Calculated properties

formula; symmetry; case; functional; result
YRuSi; Pnma; (101) surface, ending in Y over YSi; DFT (r2SCAN); outer atoms move out from slab middle (Y) -0.05 Å
PdNb2O6; C2/c; -; DFT (r2SCAN); "hole mass (at 2° from c) 2.1 m_e; hole mass (along b) 11 m_e; hole mass (at 2° from the normal to the bc plane) 24 m_e"